{"compound": "VMnLiO4", "space_group": "Cmcm, no. 63", "method": "r2SCAN+U, with HSE06's ε∞", "highest vibration at Γ, with the longitudinal shift [cm⁻¹]": 936}